Calculated properties

Q: What does r2SCAN meta-GGA give for tetragonal V₃Cr₂Rh (P4/mmm, No. 123)?
A: The field gradient Vzz (Cr) is 1.49 ×10²¹ V/m², the field gradient's asymmetry (Cr) is 0.00, the quadrupole coupling size (Cr) is 5.39 MHz, the highest NQR line (Cr) is 2.70 MHz, the field gradient Vzz (Rh) is -3.96 ×10²¹ V/m² and the field gradient's asymmetry (Rh) is 0.00.

Task: estimate the r²SCAN+rVV10 result for monoclinic Rb₂CdPH (P2₁/m, No. 11).
Answer: formation energy -0.4 eV/atom

Task: estimate the HSE06 hybrid DFT result for cubic LiCuTe (F-43m, No. 216).
Answer: calculated least direct gap 2.20 eV

Q: What does r²SCAN+rVV10 give for cubic Cd₄TeSe₃ (P-43m, No. 215)?
A: The specific heat at 300 K is 0.238 J/(g K).

Task: estimate the r2SCAN meta-GGA result for monoclinic Fe₂CoGaC (C2/m, No. 12).
Answer: resistivity times mean free path along worst axis 28.1 ×10⁻¹⁶ Ω m²

Task: estimate the r2SCAN meta-GGA result for tetragonal Sr₂MgIn₄Ga₃ (P-4m2, No. 115).
Answer: plasma frequency 4.01 eV, rms Fermi velocity 8.27 ×10⁵ m/s, resistivity times mean free path 26.6 ×10⁻¹⁶ Ω m², lowest plasma frequency 2.23 eV, highest plasma frequency 4.66 eV and resistivity times mean free path along best axis 20.4 ×10⁻¹⁶ Ω m²

Q: What does r2SCAN meta-GGA give for KCu4S3 (P4/mmm)?
A: The superconducting temperature at other mu star (0.10) is 0.00 K and the superconducting temperature at other mu star (0.16) is 0.00 K.

Task: estimate the r2SCAN meta-GGA result for monoclinic Co₃RhSi₂ (P2₁/m, No. 11).
Answer: density 8.28 g/cm³, energy above competing phases 56 meV/atom, cohesive energy 5.22 eV/atom and states at Fermi level 0.49 per eV per atom

Task: estimate the r²SCAN+rVV10 result for orthorhombic Sr₃AsN (1 2 1) (Pnma, No. 62) (outermost layer Sr (out of 4 Sr), subsurface 3 Sr (out of 4 Sr) and Sr).
Answer: empty surface states below conduction bottom 1.02 eV and tensile surface stress averaged over directions 0.4 N/m

Measurements on Cu2ZnSiTe4 (I-42m) find a density of 5.77 g/cm³ (stannite, 300 K, X-ray).
Task: estimate the r2SCAN meta-GGA result for stannite Cu₂ZnSiTe₄ (I-42m, No. 121).
Answer: density 5.71 g/cm³, energy above competing phases 12 meV/atom and cohesive energy 3.10 eV/atom

Q: What does r²SCAN+U give for orthorhombic Mg₁₄ZnCrO₁₆ (Pmmm, No. 47)?
A: The energy above hull is 54 meV/atom and the density is 3.93 g/cm³.

Task: estimate the HSE06 hybrid DFT result for Na3LiB2F10 (C2/m) (remark: doubtful: it includes the strain energy of another functional's geometry).
Answer: energy of mixing from Li2BF5 and Na2BF5 in the I41/amd structure -2.610 meV/atom